Calculated properties

Calculations on Al2Hf2O7 [Fd-3m] with DFT (PBEsol) yield a unit-cell volume of 872.1 Å³, a number of formula units Z of 8 and a volume per atom of 9.910 Å³.
Calculations on GaInSb2 [Pm] with MACE-MPA-0 (machine-learned potential) yield a unit-cell volume of 131.4 Å³ and a number of formula units Z of 1.
Calculations on NNaSn [P6_3mc] with r²SCAN+rVV10 yield a unit-cell volume (6 atoms) of 103.1 Å³ and a volume per atom of 17.19 Å³.
With OFR2, we obtain for AlAu2Ti [Fm-3m] a unit-cell volume (Z = 4) of 259.8 Å³.
With vdW-DF3-opt1, we obtain for Pd2LiCd5 [Cmmm] a unit-cell volume (16 atoms) of 280.1 Å³ and a volume per atom of 17.51 Å³.
Calculations on LaRhAu2 [I4/mmm] with r²SCAN+SOC yield a unit-cell volume (8 atoms) of 157.5 Å³.
With r²SCAN+U, we obtain for Mg2MnO6Pu [R3] a unit-cell volume (hexagonal axes, 30 atoms) of 335.4 Å³.
With DFT (PBEsol), we obtain for AgCdInS3 [Cm] a unit-cell volume (12 atoms) of 290.1 Å³ and a volume per atom of 24.17 Å³.
With CHGNet 0.3.0 (machine-learned potential), we obtain for HfO5W [Pm] a unit-cell volume (Z = 1) of 99.39 Å³.
With r2SCAN meta-GGA, we obtain for Sn6TiZn [Pbcm] a unit-cell volume of 794.9 Å³ and a number of atoms in the cell of 32.
With r2SCAN meta-GGA, we obtain for Ac2CdO4 [Fmmm] a unit-cell volume (Z = 4) of 472.8 Å³.
With r2SCAN meta-GGA, we obtain for RbCm(SO4)2 [P2/c] a unit-cell volume (24 atoms) of 366.0 Å³.